Calculated properties

r²SCAN run on Co₂ZnGa (I4/mmm, #139) finished: unit cell volume (8 atoms) = 93.92 Å³
HISS run on Co2PtNiAlSi (I212121) finished: conventional cell volume = 311.2 Å³, number of atoms in the cell = 24
PET-MAD-S 1.6 (machine-learned potential) run on strontium hafnate (SrHfO₃) (Imma, #74) finished: unit cell volume (20 atoms) = 273.3 Å³, volume per atom = 13.66 Å³
r²SCAN run on InGa₅N₆ (P3m1, #156) finished: cell volume V = 144.5 Å³, number of formula units Z = 1
HSE06 run on NiAu₃ (P4/mmm, #123) finished: cell volume V = 62.90 Å³, number of atoms in the cell = 4, volume per atom = 15.73 Å³
GGA-PBEsol run on NaLiNb₂O₆ (R3, #146) finished: cell volume V (hexagonal axes) = 340.2 Å³, number of formula units Z = 3, volume per atom = 11.34 Å³
PET-MAD-S 1.6 (machine-learned potential) run on MoTi2N3 (P-3m1) finished: cell volume = 57.85 Å³, number of formula units Z = 1
HSE06 run on B₁₂SiC (R3m, #160) finished: unit cell volume (hexagonal axes) = 333.4 Å³, number of atoms in the cell = 42